DFT results

r²SCAN+rVV10 with HSE06 band edges gives Eu_Hg in MgHgCd2S4 (I-42m) (at the chemical potential limit most favorable to the defect) a formation energy with Fermi level at valence band top (charge +1) of 0.20 eV and a formation energy with Fermi level at valence band top (charge 0) of 1.05 eV.

r²SCAN+rVV10 with HSE06 band edges predicts that H_i in Cd3TeS2 (Fdd2) (at the chemical potential limit most favorable to the defect) has a formation energy with Fermi level at valence band top (charge +1) of 0.53 eV and a formation energy with Fermi level at valence band top (charge -1) of 3.45 eV.

r²SCAN with HSE06 band edges gives F_O in Al2O3 (Pbcn) (Wyckoff position 4c at (0, 0.95, 0.25), growth conditions giving the defect its lowest formation energy) (remark: further charges may be stable) a formation energy with Fermi level at valence band top (charge +1) of -3.77 eV.

r²SCAN with HSE06 band edges gives interstitial F in Ba2WO3F4 (Cc) (in the growth that favours it most) a formation energy with Fermi level at valence band top (charge 0) of 2.69 eV and a formation energy with Fermi level at valence band top (charge -1) of 4.47 eV.

r²SCAN+rVV10 with HSE06 band edges gives V_S in Ag2HgSnTe3S (Cm) (at the chemical potential limit most favorable to the defect) (remark: further charges may be stable) a formation energy with Fermi level at valence band top (charge 0) of 1.19 eV.

r²SCAN with HSE06 band edges gives Cl vacancy in LiCl·H2O (Cmcm) (in the growth that favours it most) a formation energy with Fermi level at valence band top (charge +1) of -2.33 eV and a formation energy with Fermi level at valence band top (charge -1) of 6.54 eV.

r²SCAN+rVV10 with HSE06 band edges predicts that Se_Te in BaTe3 (P-42_1m) (4e site at (0.2, 0.7, 0.5), most favorable growth conditions for the defect) has a formation energy with Fermi level at valence band top (charge 0) of 0.16 eV, a formation energy with Fermi level at valence band top (charge -1) of 1.90 eV and a formation energy with Fermi level at valence band top (charge -2) of 3.54 eV.

r²SCAN with HSE06 band edges predicts that N_i in cubic Si3N4 (at the chemical potential limit most favorable to the defect) (remark: further charges may be stable) has a formation energy with Fermi level at valence band top (charge +3) of 2.83 eV, a formation energy with Fermi level at valence band top (charge +2) of 4.61 eV, a formation energy with Fermi level at valence band top (charge +1) of 5.75 eV, a formation energy with Fermi level at valence band top (charge 0) of 7.67 eV and a formation energy with Fermi level at valence band top (charge -1) of 10.28 eV.

r²SCAN+rVV10 with HSE06 band edges gives Mg_In in chalcopyrite CuInTe2 (at the chemical potential limit most favorable to the defect) a formation energy with Fermi level at valence band top (charge 0) of 0.51 eV and a formation energy with Fermi level at valence band top (charge -1) of 0.55 eV.

r²SCAN+rVV10 with HSE06 band edges gives N_Te in YCuTe2 (P3m1) (Wyckoff position 1b at (1/3, 2/3, 0.75), growth conditions that minimize the defect formation energy) a formation energy with Fermi level at valence band top (charge 0) of 1.67 eV and a formation energy with Fermi level at valence band top (charge -1) of 1.69 eV.

r²SCAN+rVV10 with HSE06 band edges gives P_Se in As2Se3 (C2/m) (4i site, fractional coordinates 0.27, 0, 0.33, growth regime where this defect forms most readily) a formation energy with Fermi level at valence band top (charge +1) of 0.82 eV and a formation energy with Fermi level at valence band top (charge -1) of 1.14 eV.

r²SCAN+rVV10 with HSE06 band edges gives F_Se in Cd3Te2Se (Cc) (at the chemical potential limit most favorable to the defect) a formation energy with Fermi level at valence band top (charge +1) of 0.31 eV and a formation energy with Fermi level at valence band top (charge -1) of 2.85 eV.

r²SCAN with HSE06 band edges predicts that V_Ba in Ba2Hf3O8 (C2/m) (at the chemical potential limit most favorable to the defect) has a formation energy with Fermi level at valence band top (charge +4) of 0.65 eV, a formation energy with Fermi level at valence band top (charge +3) of 0.87 eV, a formation energy with Fermi level at valence band top (charge +1) of 3.12 eV, a formation energy with Fermi level at valence band top (charge 0) of 4.28 eV, a formation energy with Fermi level at valence band top (charge -1) of 4.96 eV and a formation energy with Fermi level at valence band top (charge -2) of 6.50 eV.

r²SCAN with HSE06 band edges predicts that Cu_Be in BeCN2 (I-42d) (reservoirs: phases into which the host would decompose) has a formation energy with Fermi level at valence band top (charge +1) of 1.29 eV, a formation energy with Fermi level at valence band top (charge 0) of 1.97 eV and a formation energy with Fermi level at valence band top (charge -1) of 4.26 eV.

r²SCAN with HSE06 band edges gives K on Ba's site in Ba3Sn2O7 (I4/mmm) (site 4e at 0 0 0.19, in the growth that favours it most) (remark: further charges may be stable) a formation energy with Fermi level at valence band top (charge +1) of 1.36 eV, a formation energy with Fermi level at valence band top (charge 0) of 1.33 eV and a formation energy with Fermi level at valence band top (charge -1) of 2.10 eV.

r²SCAN with HSE06 band edges predicts that interstitial H in AgZn2GaSe4 (I-42m) (in the growth that favours it most) has a formation energy with Fermi level at valence band top (charge +1) of 0.66 eV and a formation energy with Fermi level at valence band top (charge -1) of 3.58 eV.

r²SCAN+rVV10 with HSE06 band edges predicts that Nb on Hf's site in CsAgHfTe3 (P21/m) (in the growth that favours it most) has a formation energy with Fermi level at valence band top (charge +1) of 0.56 eV, a formation energy with Fermi level at valence band top (charge 0) of 0.55 eV, a formation energy with Fermi level at valence band top (charge -1) of 1.22 eV and a formation energy with Fermi level at valence band top (charge -2) of 2.40 eV.

r²SCAN with HSE06 band edges predicts that As_Si in chalcopyrite-type BeSiP2 (at the chemical potential limit most favorable to the defect) has a formation energy with Fermi level at valence band top (charge +1) of -0.05 eV, a formation energy with Fermi level at valence band top (charge 0) of 1.45 eV and a formation energy with Fermi level at valence band top (charge -1) of 3.41 eV.

r²SCAN+rVV10 with HSE06 band edges predicts that F_Se in Ag2Al2TeSe3 (C2) (Wyckoff position 4c at (0.25, 0.27, 0.71), growth conditions giving the defect its lowest formation energy) has a formation energy with Fermi level at valence band top (charge +1) of 0.76 eV, a formation energy with Fermi level at valence band top (charge 0) of 2.55 eV and a formation energy with Fermi level at valence band top (charge -1) of 3.53 eV.

r²SCAN+rVV10 with HSE06 band edges predicts that Se_i in ordered Bi2Se1.5S1.5 (Pmc2_1) (at the chemical potential limit most favorable to the defect) (remark: further charges may be stable) has a formation energy with Fermi level at valence band top (charge +4) of -0.97 eV, a formation energy with Fermi level at valence band top (charge +3) of -0.66 eV, a formation energy with Fermi level at valence band top (charge +2) of -0.42 eV and a formation energy with Fermi level at valence band top (charge -1) of 3.03 eV.

r²SCAN with HSE06 band edges gives H_i in ordered In1.75Ga0.25O3 (C2/c) (at the chemical potential limit most favorable to the defect) a formation energy with Fermi level at valence band top (charge +1) of -1.87 eV and a formation energy with Fermi level at valence band top (charge 0) of 0.77 eV.

r²SCAN+rVV10 with HSE06 band edges gives V_O in BiO(NO3) (Pcca) (Wyckoff 4d, x = 0.25, y = 0, z = 0.01, chemical potentials from the competing phases the host would decompose into) (remark: further charges may be stable) a formation energy with Fermi level at valence band top (charge +2) of -1.13 eV, a formation energy with Fermi level at valence band top (charge +1) of 1.60 eV and a formation energy with Fermi level at valence band top (charge 0) of 4.12 eV.

r²SCAN+rVV10 with HSE06 band edges gives V_Sc in spinel CdSc2Se4 (at the chemical potential limit most favorable to the defect) (remark: further charges may be stable) a formation energy with Fermi level at valence band top (charge +3) of 2.10 eV, a formation energy with Fermi level at valence band top (charge +2) of 1.98 eV, a formation energy with Fermi level at valence band top (charge +1) of 2.16 eV, a formation energy with Fermi level at valence band top (charge -1) of 3.59 eV, a formation energy with Fermi level at valence band top (charge -2) of 4.09 eV and a formation energy with Fermi level at valence band top (charge -3) of 4.92 eV.

r²SCAN+rVV10 with HSE06 band edges predicts that Al_Zn in ordered Cd0.5Zn0.5Te (R3m) (at the chemical potential limit most favorable to the defect) has a formation energy with Fermi level at valence band top (charge +1) of -0.75 eV, a formation energy with Fermi level at valence band top (charge 0) of 0.92 eV and a formation energy with Fermi level at valence band top (charge -1) of 3.15 eV.